DFT results

| Formula | Symmetry | Case | Method | Remark | Surface energy [J/m²] |
|---|---|---|---|---|---|
| BaAgSb | P63/mmc | (10-11) surface, ending in half a plane of Ba over Ag | r²SCAN+rVV10 | - | 0.8 |
| monoclinic HfNb$_5$C$_4$ | C2/m | (1 0 0) surface, 19.9-Å-thick slab | SevenNet-0 (machine-learned potential) | - | 2.0 |
| monoclinic AlTaO$_4$ | C2/m | (4 0 $\bar{1}$) surface | r2SCAN | - | 1.0 |
| trigonal PmTiSbO$_6$ | P312 | (2$\bar{1}$$\bar{1}$2) surface | r2SCAN | - | 1.1 |
| Co2AgCu2Al5 | Cm | (010) surface, 6.0 Å film | HSE12s | doubtful: it includes the strain energy of another functional's geometry | 1.5 |
| monoclinic TiGeO$_4$ | P2/c | (1 1 $\bar{1}$) surface | r2SCAN | - | 1.0 |
| tetragonal UAsTe | I4/mmm | (0 0 1) surface, terminated by Te over U | r2SCAN | - | 0.3 |
| tetragonal MgGeP$_2$ | P$\bar{4}$m2 | (1 0 2) surface | r2SCAN | may be polar | 0.7 |
| monoclinic Pd$_7$Al$_3$ | C2/m | (1 1 0) surface, 15.4-Å-thick slab | PBEsol | - | 1.9 |
| orthorhombic MgFeIr | Imma | (0 1 1) surface | r2SCAN | - | 1.9 |
| B2 NiSi | Pm-3m | (111) surface, ending in half a plane of Ni over Si | r2SCAN | - | 0.6 |
| tetragonal V$_2$Fe$_4$BeSi | P4/mmm | (1 1 1) surface, without spin polarization | PBEsol | - | 3.6 |
| triclinic Tc$_3$Fe$_9$Co | P1 | (0 2 1) surface | r2SCAN | - | 2.7 |
| cubic K$_8$Hg$_3$CdTe$_4$ | Pm$\bar{3}$m | (2 1 0) surface | r²SCAN+rVV10 | - | 0.4 |
| tetragonal SrGe$_2$ | I4$_1$/amd | (2 1 3) surface | r2SCAN | - | 0.6 |
| rhombohedral Ba$_3$MgPtO$_6$ | R$\bar{3}$c | (11$\bar{2}$0) surface, terminated by 2 Ba over 2 O | r2SCAN | - | 0.9 |
| trigonal CaHf$_2$N$_3$ | P$\bar{3}$m1 | (10$\bar{1}$2) surface | r2SCAN | - | 1.4 |
| triclinic CaCu$_2$SnGeTe$_4$ | P1 | (0 0 1) surface | r²SCAN+rVV10 | - | 0.5 |
| hexagonal MnCuGa | P$\bar{6}$m2 | (11$\bar{2}$0) surface, 4.1-Å-thick slab | HSEsol | doubtful: it includes the strain energy of another functional's geometry | 1.4 |
| Li3AlGa2O6 | Cm | (010) surface, 13.8 Å film | r²SCAN+D3(BJ) | - | 1.1 |
| orthorhombic CuAsSe | Pnma | (1 0 0) surface | r2SCAN | - | 0.4 |
| 1T-TiSeS | P3m1 | (0001) surface | r²SCAN+rVV10 | - | 0.2 |
| rhombohedral Cs$_8$Ga$_{27}$Sb$_{19}$ | R3 | (01$\bar{1}$2) surface | r²SCAN+rVV10 | may be polar | 0.7 |
| rhombohedral YBi$_3$Te$_6$ | R3m | (10$\bar{1}$7) surface | r²SCAN+rVV10 | may be polar | 0.6 |